Simulation summary

trigonal BaSrZn₆In (space group P3m1, No. 156) by r2SCAN → conventional cell volume (9 atoms) 198.5 Å³, volume per atom 22.05 Å³
orthorhombic Ca₂NiH₄ (space group Cmmm, No. 65) by PET-OMat-S (machine-learned potential) → conventional cell volume (Z = 4) 351.5 Å³
trigonal CdMgSSe (space group P3m1, No. 156) by MS-B86bl → conventional cell volume (12 atoms) 318.0 Å³, volume per atom 26.50 Å³
trigonal Pb₂SnS₂Te (space group P3̄m1, No. 164) by PBEsol → conventional cell volume (Z = 1) 164.1 Å³
monoclinic BaB₂C₈ (space group Cc, No. 9) by HSE06 → conventional cell volume 585.2 Å³, number of formula units Z 4, volume per atom 13.30 Å³
tetragonal KCaP (space group P4/nmm, No. 129) by PBEsol → conventional cell volume 157.7 Å³, number of atoms in the cell 6
hcp hafnium by PBEsol → conventional cell volume 43.05 Å³, number of atoms in the cell 2
hexagonal niobium diboride by optB88-vdW → conventional cell volume (3 atoms) 28.28 Å³
monoclinic Sr₂PdRhO₆ (space group C2/m, No. 12) by r2SCAN → conventional cell volume 245.8 Å³, number of formula units Z 2
Co2InNi (space group Cmmm) by PBEsol → conventional cell volume 101.2 Å³, number of formula units Z 2, volume per atom 12.65 Å³
SiGe (space group R-3m) by PBEsol → conventional cell volume (hexagonal axes, 12 atoms) 257.4 Å³
hexagonal MnZnGa (space group P6₃/mmc, No. 194) by r²SCAN+rVV10 → conventional cell volume 85.92 Å³, number of atoms in the cell 6, volume per atom 14.32 Å³
tetragonal AlTiTaO₆ (space group P4₂nm, No. 102) by HSE06 → conventional cell volume (Z = 2) 184.8 Å³
Sc4CS4 (space group P-1) by r2SCAN → conventional cell volume 322.4 Å³, number of formula units Z 2, volume per atom 17.91 Å³
orthorhombic TiCrSi₄C₆ (space group Pmm2, No. 25) by HSE06 → conventional cell volume 130.8 Å³, number of formula units Z 1, volume per atom 10.90 Å³
trigonal ScCuAsBr (space group P3̄m1, No. 164) by r2SCAN → conventional cell volume 173.4 Å³, number of atoms in the cell 8